With r²SCAN+rVV10, we obtain for K3GdBr6 [C2] a unit cell volume (Z = 2) of 772.6 Å³. Calculations on IrCo3GeSi3 [R3, #146] with PET-OMat-S (machine-learned potential) yield a unit cell volume (hexagonal axes, 24 atoms) of 288.1 Å³ and a volume per atom of 12.01 Å³. Calculations on MoReS4 [Pmma, #51] with vdW-DF2 yield a unit cell volume (12 atoms) of 244.9 Å³. With PBEsol, we obtain for NbCoGe [Pnma, #62] a unit cell volume of 165.2 Å³ and a number of formula units Z of 4. Calculations on B11 TiAg with PET-OMat-S (machine-learned potential) yield a unit cell volume (Z = 2) of 69.93 Å³ and a volume per atom of 17.48 Å³. With PET-OMat-S (machine-learned potential), we obtain for Ge6MoWCo4 [I4/mmm, #139] a unit cell volume of 323.9 Å³, a number of formula units Z of 2 and a volume per atom of 13.50 Å³. Calculations on Nb2Co [I4/mcm, #140] with HSE06 yield a unit cell volume of 182.1 Å³ and a number of atoms in the cell of 12. With r2SCAN, we obtain for Rb4In4Po3Te [Cm, #8] a unit cell volume of 998.2 Å³ and a number of formula units Z of 2.